rVV10 gives monoclinic C5H8NO3PS in P21/c, monoclinic a unit cell volume (76 atoms) of 771.9 Å³. MACE-MPA-0 (machine-learned potential) predicts that monoclinic K2GaBiO4 in P2/m, monoclinic has a unit cell volume (8 atoms) of 124.0 Å³ and a volume per atom of 15.50 Å³. r2SCAN+rVV10 gives monoclinic AlVO4 (aluminium orthovanadate) in C2/m, monoclinic a cell volume of 252.7 Å³ and a number of formula units Z of 4. PBEsol gives HfTaGe2 in P4/mmm a volume of the unit cell (4 atoms) of 73.34 Å³.